First-principles data

r2SCAN meta-GGA predicts that La2OS2 [Pnma] (at 600 K) has a κL along a in a single 100 nm grain of 0.66 W/m·K, an intragrain lattice thermal conductivity along b for a grain size of 100 nm of 2.1 W/m·K and an intragrain lattice thermal conductivity along c for a grain size of 100 nm of 1.0 W/m·K.